Simulation summary

## tetragonal Ag8Zr [I4/mmm]
vdW-DF-cx results
conventional cell volume (Z = 2): 315.4 Å³

## monoclinic InKSc2Te4 [P2/m]
HSEsol results
cell volume: 244.7 Å³
number of formula units Z: 1

## zinc-blende AlP [F-43m]
DFT-PBEsol results
volume of the conventional unit cell: 163.8 Å³
number of formula units Z: 4
volume per atom: 20.47 Å³

## SrPd2Al [Pmmn]
DFT (LDA) results
volume of the unit cell: 166.0 Å³
number of formula units Z: 2
volume per atom: 20.75 Å³

## Cs2Cd(SeO3)2 [R-3m]
DFT-HSE06 results
unit cell volume (hexagonal axes, Z = 3): 629.6 Å³

## hexagonal Cd3Pd [P63/mmc]
N12 results
conventional cell volume: 158.7 Å³
number of formula units Z: 2

## MoPt2-type Pt2V [Immm]
DFT-r2SCAN results
volume of the unit cell: 87.36 Å³
number of atoms in the cell: 6

## trigonal ordered W0.5Mo0.5O3 [P3]
r2SCAN+U results
unit cell volume: 345.6 Å³
number of atoms in the cell: 24
volume per atom: 14.40 Å³

## triclinic MgO5Si2 [P-1]
r2SCAN+rVV10 results
cell volume V (16 atoms): 145.6 Å³

## Ho4OsTe [P21/m]
r2SCAN+rVV10 results
unit cell volume: 308.4 Å³
number of formula units Z: 2

## orthorhombic C4Dy4Ni13 [Cmmm]
DFT-PBE results
cell volume: 540.5 Å³
number of atoms in the cell: 42

## tetragonal Cu2HgS2 [P-4m2]
DFT-r2SCAN results
volume of the conventional unit cell (5 atoms): 95.60 Å³
volume per atom: 19.12 Å³

## rhombohedral sodium niobium oxide [R3c]
PET-OMAD-S (machine-learned potential) results
unit cell volume (hexagonal axes, 30 atoms): 359.5 Å³

## monoclinic mercuric sulfide [C2]
DFT (LDA) results
unit cell volume: 263.4 Å³
number of formula units Z: 6

## rhombohedral AsPSiZn [R3m]
DFT-PBE results
unit cell volume (hexagonal axes, Z = 3): 255.0 Å³
volume per atom: 21.25 Å³

## tetragonal AsBaBe2P [I4mm]
DFT-r2SCAN results
cell volume V (Z = 2): 189.5 Å³